orthorhombic intermetallic Yb₃Ir₃Ga₈ (Immm) by r²SCAN → modulus of rigidity 53.3 GPa, modulus of elasticity in tension 135 GPa, Poisson coefficient 0.27, volumetric mass density 11 g/cm^3, bulk modulus 96.7 GPa, Ranganathan–Ostoja-Starzewski anisotropy index 0.25